## cubic Sr6ZrO8 (Fm-3m, cubic)
r2SCAN+SOC results
valence-band spin splitting: 0.00 meV
linear-in-k valence-band spin-splitting parameter: 0.00 eV Å
SOC-induced conduction-band spin splitting: 0.00 meV
conduction-band spin-splitting constant α: 0.00 eV Å

## rhombohedral Sc2MgPd4Ga (R-3m, rhombohedral)
r²SCAN results
bulk modulus B: 125 GPa

## orthorhombic HgZn2S3 (Fdd2, orthorhombic), point defect Va_S, 16b site (0.02, 0.42, 0.62), under growth conditions most favorable to the defect
r2SCAN with HSE06 band edges results
remark: further charges may be stable
defect formation energy of the +2 charge state for EF at the valence band edge: -0.35 eV
defect formation energy of the 0 charge state for EF at the valence band edge: 1.34 eV

## tetragonal Ca2FeO4 (I4/mmm, tetragonal)
r2SCAN+U results
bandwidth of hyperbolic dispersion: 0.95 eV
interband ε2 averaged over 800–2500 nm: 2.1

## monoclinic Rb3SmTm2S6 (C2/m, monoclinic)
r2SCAN+rVV10 results
remark: 4f levels left out
energy above hull (E_hull): 3 meV per atom
ρ: 4.85 g/cm3

## α-AlF3, point defect O_F
r2SCAN with HSE06 band edges results
ZPL energy for electron capture by the 0 charge state: 5.28 eV
dFC (electron capture, initial charge state 0): 1.86 eV
mean phonon energy of the q → q − 1 electron-capture transition with q = 0: 73 meV
lower bound on the HR factor for electron capture at charge 0: 25.6
classical barrier for nonradiative electron capture in the 0 charge state: 1.57 eV
vertical emission energy for radiative electron capture by the 0 state: 3.42 eV

## tetragonal FeRh2Ga3 (P4/mmm, tetragonal)
GGA-PBEsol results
mean atomic volume: 12.8 Å³/atom

## Mg2Ir2Al3 (C2/m)
r²SCAN results
interband ε2 at 0.5 eV: 60
interband ε2 at 0.75 eV: 43
interband ε2 at 1 eV: 34
interband ε2 at 1.25 eV: 25
interband ε2 at 1.5 eV: 19
interband ε2 at 2 eV: 11

## Hf2Ti2SSe7 (P3m1), -1% biaxial strain in the (0001) plane
r²SCAN results
near-Fermi-level density of states (DOS, window half-width ≈ 0.4 eV): 0.192 states/eV per atom

## tetragonal ZrOS (P4/nmm, tetragonal)
r2SCAN shifted to the HSE06 gap results
refractive index in the long-wavelength limit: 2.94
optical permittivity ε_opt: 8.64
index of refraction n for 589 nm light: 3.20
static electronic birefringence: 0.046
birefringence (λ = 589 nm): 0.106
direct absorption onset at α = 1 μm⁻¹: 2.44 eV

## monoclinic Ba12Pd5Au (C2/m, monoclinic)
r2SCAN+rVV10 results
number of 5p electrons per barium atom in filled states: 6.0
centroid of the occupied Ba 5p PDOS (EF = 0): -14.35 eV
number of 4d electrons per palladium atom in filled states: 9.7
centroid of the occupied Pd 4d PDOS (EF = 0): -3.03 eV
number of 5d electrons per gold atom in filled states: 9.8
centroid of the occupied Au 5d PDOS (EF = 0): -5.02 eV

## orthorhombic K2AgTaTe4 (Fddd, orthorhombic)
r2SCAN+rVV10 results
mean atomic volume: 35.8 Å³/atom

## orthorhombic RuBeSi (Fdd2, orthorhombic), temperature: 300
Boltzmann equation in r2SCAN results
directionally averaged lattice contribution to the thermal conductivity at 300 K (DFT, r2SCAN): 24.3 W/m·K
smallest principal value of the lattice thermal conductivity tensor at 300 K from the Boltzmann transport equation with r²SCAN: 20.86 W/m·K
lattice thermal conductivity anisotropy ratio κ_max/κ_min at 300 K (BTE, r2SCAN): 1.32
average frequency-normalised phonon linewidth at 300 K (Boltzmann transport, r2SCAN): 0.66 %
wave-like tunneling fraction of the lattice thermal conductivity at 300 K from the Boltzmann transport equation with r2SCAN: 0.92 %

## trigonal NaMgNpCl6 (P-31c, trigonal)
r2SCAN+rVV10 shifted to the HSE06 gap results
ordinary index no at 589 nm (E ⊥ c): 1.73
refractive index along the c axis at 589 nm: 1.68

## triclinic C16H17BrN2O4 (P-1, triclinic)
r2SCAN+rVV10 results
energy separation between the two highest valence bands: 0.06 eV

## triclinic Zn2P4O12·8H2O (P-1, triclinic)
r2SCAN shifted to the HSE06 gap results
direct absorption onset at α = 1 μm⁻¹: 7.77 eV
calculated blueshift of the absorption onset from the bandgap: 0.81 eV
direct absorption onset at α = 10 μm⁻¹: 8.85 eV
α_dir(589 nm): 0.00 per μm
maximum theoretical PV efficiency for a 0.5-micrometer-thick absorber (direct absorption only): 0.0 %